DFT results

We ran r²SCAN on the thorium copper carbide Th2CuC2 (I4/mmm, no. 139) and found that its nearest neighbours (Cu–C) is 1.95 Å and its nearest neighbours (Th–C) is 2.40 Å. When BaFeBP2O9 (P-1, no. 2) is calculated with r2SCAN+U, the shear modulus is 45.2 GPa, the Young's modulus is 117 GPa, the Poisson ratio is 0.29, the density is 3.97 g/cm³, the hydrostatic bulk modulus is 91.8 GPa and the universal anisotropy index is 0.71.